Calculated properties

Task: estimate the HSE06 hybrid DFT result for MgNiP4O12 [C2/c].
Answer: theoretical band gap 6.10 eV

Task: estimate the r2SCAN meta-GGA result for CoNi8 [I4/mmm].
Answer: theoretical band gap 0.00 eV

Q: What does HSE06 hybrid DFT give for C17H10BrNO4 [P21]?
A: The theoretical band gap is 3.50 eV.

Q: What does HSE06 hybrid DFT give for BaTe2O7 [P212121]?
A: The theoretical band gap is 3.15 eV.

Task: estimate the r2SCAN meta-GGA result for antiperovskite Sc3InC.
Answer: theoretical band gap 0.00 eV

Task: estimate the HSE06 hybrid DFT result for Na2LaPrS4 [P2/m] (remark: 4f levels left out).
Answer: theoretical band gap 3.14 eV

Q: What does r2SCAN meta-GGA give for Y15Si9C [P63mc]?
A: The theoretical band gap is 0.00 eV.

Task: estimate the r2SCANh result for In2Al4P3As3 [P3m1].
Answer: theoretical band gap 2.18 eV